Formula, Space group, System, Method, Highest zone-center phonon frequency of the computed cell [cm^-1]
RbKNaF3, Imm2, -, DFT (PBEsol), 327.5
cubic barium titanium oxide, -, -, hybrid DFT (HSE06), 771.0
Cu3AlTi, "R-3m, rhombohedral", "R-3m-ordered, unlike-pair fraction 57%", EAM (force field), 292.6
barium orthostannate (Ba2SnO4), "P21/m, monoclinic", -, DFT (r2SCAN), 673.2